First-principles data

| Crystal | Space group | Method | Result |
|---|---|---|---|
| N₂TaW | Cm | PBEsol | cell volume V (16 atoms) 195.2 Å³; volume per atom 12.20 Å³ |
| ClIO₄Pb₂Sb₂ | Amm2 | MS0 | cell volume V 421.8 Å³; number of atoms in the cell 20 |
| AsBa₄ITe₂ | I4/mmm | PET-OMAD-S (machine-learned potential) | conventional cell volume (16 atoms) 656.8 Å³; volume per atom 41.05 Å³ |
| heterogenite (CoHO₂) | R3̄m | r2SCAN | volume of the unit cell (hexagonal axes) 90.72 Å³; number of formula units Z 3 |
| CsScSe₃Sn | Cmcm | r2SCAN | volume of the unit cell (Z = 4) 836.6 Å³ |
| AsNp | Fm3̄m | PBE | unit cell volume (8 atoms) 198.3 Å³ |
| NO₂TaTi₂ | C2/m | r2SCAN | cell volume V (60 atoms) 672.0 Å³ |
| Ba₂O₆SnTi | Pmm2 | PBE | volume of the unit cell 139.6 Å³; number of atoms in the cell 10 |
| As₆Ga₄In₃Sb | Cm | HSEsol | unit cell volume (28 atoms) 706.6 Å³ |
| chalcopyrite As₂MgSi | - | SevenNet-0 (machine-learned potential) | unit cell volume (16 atoms) 386.2 Å³ |
| PdTe₂ | P3̄m1 | MACE-MPA-0 (machine-learned potential) | unit cell volume (3 atoms) 76.23 Å³ |
| O₈P₂SrTi | C2/m | HSE06 | unit cell volume (Z = 2) 313.9 Å³; volume per atom 13.08 Å³ |
| CdIn2GeSb2As2 | Fmm2 | HSE06 | volume of the conventional unit cell (32 atoms) 957.3 Å³ |
| BiCaCu | P4/nmm | r2SCAN | unit cell volume 146.2 Å³; number of formula units Z 2 |
| Cd₈S₃Se₄Te | P4/mmm | r2SCAN | unit cell volume (16 atoms) 365.2 Å³ |
| MnPd₆Ta | P4/mmm | r2SCAN | cell volume 120.3 Å³; number of formula units Z 1 |
| CaO₄W | I4₁/a | MACE-MPA-0 (machine-learned potential) | conventional cell volume (24 atoms) 329.0 Å³ |
| GaO₃Sc | R3m | r2SCAN | volume of the unit cell (hexagonal axes, Z = 3) 174.7 Å³ |
| Cr₈P₅ | Amm2 | r2SCAN | volume of the conventional unit cell 354.4 Å³; number of atoms in the cell 26 |
| BiCrF₆ | R3̄ | PBEsol | unit-cell volume (hexagonal axes) 363.6 Å³; number of formula units Z 3 |
| Ga₂NP | P3m1 | PBE | unit cell volume (4 atoms) 64.56 Å³ |
| Ba₃Br₄Cl₂ | P1 | r²SCAN+rVV10 | conventional cell volume 1143 Å³; number of formula units Z 4; volume per atom 31.74 Å³ |
| BaGe₆Pt₂Sr | Amm2 | PET-OMat-S (machine-learned potential) | cell volume 433.5 Å³; number of formula units Z 2 |
| LiNa₇ | P4/mmm | r2SCAN | unit cell volume 283.1 Å³; number of formula units Z 1 |